First-principles data

Task: estimate the r²SCAN+U result for YAm3Ti4O12 in P1.
Answer: calculated electronic band gap E_g with SOC included 0.00 eV

Q: What does HSE06 give for Y6SnSe2S3 in C2/m?
A: The calculated electronic band gap E_g with SOC included is 0.00 eV.

Task: estimate the r2SCAN result for AgCuIrF6 in P4_2nm.
Answer: calculated electronic band gap E_g with SOC included 0.00 eV

Task: estimate the HSE06 result for Y4PtS3 in Cmmm.
Answer: calculated electronic band gap E_g with SOC included 0.00 eV

Task: estimate the r2SCAN result for Ni3Sb2Te2 in C2/m.
Answer: calculated electronic band gap E_g with SOC included 0.00 eV

Task: estimate the r2SCAN result for ZnPt2RhO6 in Cmmm.
Answer: calculated electronic band gap E_g with SOC included 0.00 eV

Q: What does r2SCAN give for Y4Ni4Bi3Sb5 in P-4m2?
A: The calculated electronic band gap E_g with SOC included is 0.00 eV.

Task: estimate the r2SCAN result for YRhBi in P-62m.
Answer: calculated electronic band gap E_g with SOC included 0.00 eV

Q: What does HSE06 give for ordered Sc2Te2.5Se0.5 in C2/m?
A: The calculated electronic band gap E_g with SOC included is 0.00 eV.

Q: What does HSE06 give for a random solid solution of InGaN (88.3% In) in P6_3mc?
A: The calculated electronic band gap E_g with SOC included is 0.87 eV and the calculated band-gap bowing is 0.98 eV.

Task: estimate the r2SCAN result for IrPdSn4 in P4/mmm.
Answer: calculated electronic band gap E_g with SOC included 0.00 eV

Task: estimate the r2SCAN result for LaIrCuSi2 in I-4m2.
Answer: calculated electronic band gap E_g with SOC included 0.00 eV